Computed values

At the r²SCAN level, Al3B2P3N2 (space group R3m, rhombohedral) shows an E_f of -0.27 eV atom⁻¹.
At the r²SCAN level, YFe2Co2B (space group Cmm2, orthorhombic) shows an E_f of -0.23 eV atom⁻¹.
At the r²SCAN level, La7Ir2Te2 (space group Imm2, orthorhombic) shows an E_f of -1.00 eV atom⁻¹.
According to r²SCAN, BaLa2Mn3Sn3 (space group P4/nmm) has an E_f of -0.56 eV atom⁻¹.
At the r²SCAN level, LiHfRh4Zn2 (space group P4/mmm, tetragonal) shows an E_f of -0.60 eV atom⁻¹.
At the GGA-PBEsol level, CeNiTl (space group P-62m, hexagonal) shows an E_f of -0.29 eV atom⁻¹.
Experiment gives V5Si3 (I4/mcm) a formation enthalpy of -403.2 kJ/mol (298 K). At the OFR2 level, D8m pentavanadium trisilicide shows an E_f of -0.58 eV atom⁻¹.
At the r²SCAN level, Sc2PdAu (space group Fm-3m, cubic) shows an E_f of -0.88 eV atom⁻¹.